Calculated properties

When tetragonal AlInMgSe₄ (space group I-4, #82) is calculated with HSE, the computed least direct gap is 2.90 eV and the computed band gap with spin-orbit coupling is 2.81 eV.

When orthorhombic Cu₂AsO₅ (space group Cmcm, #63) is calculated with HSE, the computed least direct gap is 1.12 eV.